DFT results

Within SCAN+rVV10, BaPdO3 (P6322, hexagonal) is found to have a formation energy per atom of -1.7 eV/atom.
Within SevenNet-0 (machine-learned potential), PdIn2 (I4/mcm, tetragonal) is found to have a lowest q = 0 optical phonon frequency ν_opt (minus sign if imaginary) of 51.10 cm-1.
Within PBEsol+D3(BJ), magnesium thioaluminate (MgAl2S4) (R-3m, rhombohedral) (remark: without LO-TO splitting) is found to have a maximum zone-center phonon frequency (no LO-TO splitting) of 594 cm-1.
Within PET-OMAD-S (machine-learned potential), LuIn4GaN6 (C2/m, monoclinic) is found to have a lowest q = 0 optical phonon frequency ν_opt (minus sign if imaginary) of 93.55 cm-1.
Within DFT-HSE06, S substituting for Te (next to 3 Cr and 1 Mn) in Cr3Mn3Te8 (R-3m) (1 in 16) is found to have a net spin magnetization integrated over the cell of 46 Bohr magnetons and a largest single-site spin moment (m_max) of 4.530 Bohr magnetons.
Within r²SCAN + SOC, aluminum thiophosphate (AlPS4) (P21/c, monoclinic) is found to have a r2SCAN Eg w/ SOC of 2.72 eV.
La3Ni2Pd2Si4 (Immm, orthorhombic) was studied in DFT-r2SCAN, where its second-order elastic constant C11 equals 174 GPa, its second-order elastic constant C12 equals 62.9 GPa, its second-order elastic constant C13 equals 90.6 GPa, its second-order elastic constant C22 equals 159 GPa, its second-order elastic constant C23 equals 80.9 GPa and its second-order elastic constant C33 equals 183 GPa.
Within r²SCAN with HSE06 band edges, Pb-site Bi in tetragonal perovskite lead titanate (remark: further charges may be stable) is found to have an unpaired electron number in the q = +1 state of 0.00 and an unpaired electron number in the q = 0 state of 1.
Electrons in BaSrTiSe4 (P21/m) was studied in HSE06 + SOC, where its S (900 K, doping 1e+18 cm⁻³) equals -691 uV/K, its S (900 K, doping 1e+19 cm⁻³) equals -493 uV/K, its S (900 K, doping 1e+20 cm⁻³) equals -298 uV/K and its S (900 K, doping 1e+21 cm⁻³) equals -126 uV/K.
Within DFT-r2SCAN, NaNdS2 (R-3m, rhombohedral) is found to have a magnitude of the S quadrupole coupling constant of 0.080 MHz and a highest S NQR frequency of 0.040 MHz.
YFe4Ge2 (P42/mnm, tetragonal) was studied in DFT-r2SCAN, where its magnetic moment per atom equals 1.4 μB per atom.
Mg2Ga2Al (P4/mbm, tetragonal) was studied in DFT-r2SCAN (remark: metallic, and in good metals electrons carry most of the heat), where its bulk-to-shear modulus ratio equals 2.36, its compressional wave velocity equals 5.04 km/s, its transverse sound velocity equals 2.62 km/s, its mean sound speed equals 2.93 km/s, its characteristic Debye temperature Θ equals 328 K and its κ_min equals 0.81 W m-1 K-1.